DFT results

r2SCAN+U gives LiCrGe2O6 in C2/c an electric field gradient V_zz at Li of -0.125 ×10²¹ V/m², a Li-site field-gradient asymmetry parameter of 0.70, a magnitude of the Li quadrupole coupling constant of 0.121 MHz, a highest-frequency Li NQR line of 0.065 MHz, an electric field gradient V_zz at Cr of 1.85 ×10²¹ V/m² and a Cr-site field-gradient asymmetry parameter of 0.72.